Simulation summary

r2SCAN+U predicts that InCrF6 (R-3) (at 300 K) has a phonon thermal conductivity along the a axis of 5.5 W m⁻¹ K⁻¹, a lattice thermal conductivity along the b axis of 5.5 W m⁻¹ K⁻¹ and a lattice thermal conductivity κl in the c direction of 8.2 W m⁻¹ K⁻¹.

r²SCAN predicts that YZn3N3 (P63/mmc) (temp. 300 K) has a phonon thermal conductivity along the a axis of 7.2 W m⁻¹ K⁻¹, a lattice thermal conductivity along the b axis of 7.2 W m⁻¹ K⁻¹ and a lattice thermal conductivity κl in the c direction of 5.3 W m⁻¹ K⁻¹.

r2SCAN+rVV10 predicts that HfS2 (R-3m) (temp. 600 K) has a κ_lat of 4.7 W m⁻¹ K⁻¹, a kL (no isotope scattering) of 4.8 W m⁻¹ K⁻¹, a lattice thermal conductivity at a grain size of 100 nm of 3.4 W m⁻¹ K⁻¹, a thermal diffusivity of the lattice of 2.7 mm²/s, a ρc_v of 1.78 MJ/(m³ K) and an anharmonic linewidth/frequency (heat-capacity-weighted, %) of 6.5.

r²SCAN predicts that BaSbAsO6 (P312) (temp. 600 K) has a κ_lat of 4.0 W m⁻¹ K⁻¹, a kL (no isotope scattering) of 4.0 W m⁻¹ K⁻¹, a lattice thermal conductivity at a grain size of 100 nm of 3.2 W m⁻¹ K⁻¹, a thermal diffusivity of the lattice of 1.5 mm²/s, a ρc_v of 2.58 MJ/(m³ K) and an anharmonic linewidth/frequency (heat-capacity-weighted, %) of 2.4.